Simulation summary

At the r2SCAN level, tetragonal SrMg₁₂ [I4/mmm, No. 139] shows an energy below which phonons contribute half of the electrical resistivity at 77 K of 15 meV. According to r2SCAN, tetragonal Sc₂NiAg [P4/mmm, No. 123] has an energy below which phonons contribute half of the electrical resistivity at 77 K of 8.4 meV. At the r2SCAN level, orthorhombic Ca₂NiPt₂ [Immm, No. 71] shows an energy below which phonons contribute half of the electrical resistivity at 77 K of 11 meV. At the PBEsol+SOC level, tetragonal RuSn₂ [I4/mcm, No. 140] shows an energy below which phonons contribute half of the electrical resistivity at 77 K of 8.9 meV. At the r2SCAN level, orthorhombic Ca₄Cu₃Zn [Pmm2, No. 25] shows an energy below which phonons contribute half of the electrical resistivity at 77 K of 11 meV. According to r2SCAN, hexagonal LaCuIn [P6̄2m, No. 189] has an energy below which phonons contribute half of the electrical resistivity at 77 K of 9.3 meV. According to r2SCAN, SrPt2Si [P6222] has an energy below which phonons contribute half of the electrical resistivity at 77 K of 9.2 meV. According to r2SCAN, cubic YMgCu₄ [F4̄3m, No. 216] has an energy below which phonons contribute half of the electrical resistivity at 77 K of 15 meV. At the PBEsol+SOC level, tetragonal LaRh₂Sn₂ [P4/nmm, No. 129] shows an energy below which phonons contribute half of the electrical resistivity at 77 K of 7.3 meV. At the PBEsol+SOC level, L12 Pt₃In [Pm3̄m, No. 221] shows an energy below which phonons contribute half of the electrical resistivity at 77 K of 11 meV. According to PBEsol+SOC, tetragonal tantalum diboride [I4₁/amd, No. 141] has an energy below which phonons contribute half of the electrical resistivity at 77 K of 17 meV. At the r2SCAN level, B2 MgAu shows an energy below which phonons contribute half of the electrical resistivity at 77 K of 6.5 meV. At the PBEsol+SOC level, orthorhombic Sc₂SbSe [Pmmn, No. 59] shows an energy below which phonons contribute half of the electrical resistivity at 77 K of 17 meV. According to r2SCAN, tetragonal CaMgAu₅ [I4̄m2, No. 119] has an energy below which phonons contribute half of the electrical resistivity at 77 K of 6.8 meV. At the PBEsol+SOC level, rock salt thorium monocarbide [Fm3̄m, No. 225] shows an energy below which phonons contribute half of the electrical resistivity at 77 K of 16 meV. At the PBEsol+SOC level, D03 Ta₃W [Fm3̄m, No. 225] shows an energy below which phonons contribute half of the electrical resistivity at 77 K of 15 meV.